lead tetraborate (Pmn21, #31), H_i defect / DD-RSH-CAM / transition level (+/−) above Ev: 5.00 eV / transition level (+/−) below Ec: 1.87 eV
molybdenum tetraboride (P63/mmc, #194), (20-21) surface plane / DFT-r2SCAN / surface formation energy: 2.93 J m⁻²
Im-3m W(110) on F-43m ZnTe(110) / r²SCAN+rVV10 (remark: this method failed a lab check: work of separation) / ideal work of separation: 1.76 J m⁻²
Ti2Pt9Sn (P-3m1) / anisotropic Eliashberg theory in r²SCAN / anisotropic Migdal–Eliashberg critical temperature Tc calculated with r²SCAN: 0.0 K
FeNiAs (Pm, #6) / DFT-r2SCAN / transport spin polarisation Pt (negative for minority spin): 0.00 % / lowest Drude plasma frequency in any crystal direction: 0.88 eV / maximum directional plasma frequency ωp,max: 1.12 eV / ρλ: 75.4 10⁻¹⁶ Ω m² / resistivity times electron mean free path along the axis where the product is smallest: 64.7 10⁻¹⁶ Ω m² / ρ0λ along the worst transport axis: 89.1 10⁻¹⁶ Ω m²
C16H13ClFN3O2S (P-1, #2) / r²SCAN+rVV10 shifted to the HSE06 gap / static refractive index n(0): 1.90 / high-frequency relative permittivity: 3.61 / optical constant n at 589 nm: 2.06 / long-wavelength birefringence: 0.634 / birefringence at 589 nm: 0.951 / photon energy hν at the 1 per micron onset of direct absorption: 2.83 eV
Sr2In3Bi2 (C2/m, #12) / DFT-PBEsol / average volume per atom: 31.1 Å^3/atom
Rh(001) on top of scheelite-structured CaWO4(001) / r²SCAN+rVV10 / equilibrium interface separation deq: 1.96 Å
MgTa2N4 (Cmcm) / DFT-r2SCAN (remark: has imaginary modes) / frequency of the most unstable phonon mode: -31 cm⁻¹ / upper limit of the phonon spectrum: 874 cm⁻¹ / maximum ωLO(Γ): 874 cm⁻¹
BaCa2Ga2 (C2/m, #12) / DFT-r2SCAN / d ln M/d ln V: 0.00 / bulk modulus: 26.9 GPa
Fm-3m Ag(100) on Pm-3m CsHgF3(100) / r²SCAN+rVV10 / minimum interfacial distance: 2.39 Å / interfacial dipole: -0.155 eV
A-site-ordered perovskite NdCu3Ru4O12 / r²SCAN+U / plasma frequency: 2.00 eV / root-mean-square Fermi velocity: 2.42 ×10⁵ m/s / bulk resistivity × electron mean free path: 32.5 ×10⁻¹⁶ Ω m² / spin polarization P of the electric current: -100 %
Mn4SbAs3 (P-6m2) / DFT-r2SCAN / bulk modulus B0: 63 GPa
CsKSnF4 (I4mm) / r²SCAN+rVV10 / magnitude of the K quadrupole coupling constant: 3.92 MHz / highest pure quadrupole resonance frequency of potassium: 1.96 MHz / electric field gradient Vzz at Sn: -23.2 ×10²¹ V/m² / asymmetry parameter of the electric field gradient at Sn: 0.00
SiSSe (Ima2, #46), at 2 GPa / G0W0+BSE / binding energy Eb of the lowest-energy direct exciton: 0.608 eV / refractive index at 589 nm including excitonic effects: 2.261
Sr3Pd2Zn2P4 (P-3m1, #164) / DFT-HSE06 / theoretical bandgap: 0.00 eV
CrTiSi3C5 (P3m1, #156) / DFT-PBEsol / theoretical bandgap: 0.00 eV
Au2CuSbS4 (I-42m, #121) / PET-OMAD-S (machine-learned potential) / lowest optical phonon frequency at Γ (imaginary shown as negative): 21.38 cm⁻¹
Bi5Ir2O12 (C2/m) / DFT-r2SCAN / magnetic moment: 0.00 μB/atom
Ni4Au2Sn7 (C2/m, #12) / DFT-r2SCAN / optical absorption per unit volume of a small spherical particle in water between 400 and 700 nm: 13 μm²/μm³ / optical absorption per unit volume of a small spherical particle in water between 700 and 1350 nm: 4.5 μm²/μm³
CuAg4 (P4/nmm, #129) / DFT-r2SCAN / CIELAB lightness: 95 / CIELAB red-green coordinate a*: -1 / CIE b*: 11 / chroma C*: 11
lanthanum metaborate (C2/c, #15), N_O defect, site 8f at 0.11 0.11 0.72 / r²SCAN with HSE06 band edges / number of singly occupied orbitals in the +2 charge state: 1 / number of singly occupied orbitals in the +1 charge state: 0.00 / number of singly occupied orbitals in the 0 charge state: 1 / number of singly occupied orbitals in the -1 charge state: 0.00
NaLa(SeO3)2 (P21/c) / DFT-r2SCAN / conduction-band effective mass: 1.70 m0
Eu2AuGe (Fm-3m) / LDA (VWN) / theoretical bandgap: 0.00 eV